Calculated properties

Crystal, Symmetry, System, Theory, Full width at half-maximum (FWHM) of the defect-related PL band at 300 K [eV]
ordered AgGaSe1.5S0.5, C2, Co dopant on a Ga site, "the study of a defect (r2SCAN, along one configuration coordinate)", 0.19